Computed values

When rhombohedral Pb2 S2 Se3 Zn3 in R3m, rhombohedral is calculated with r²SCAN50, the V/N is 26.9 Å^3/atom.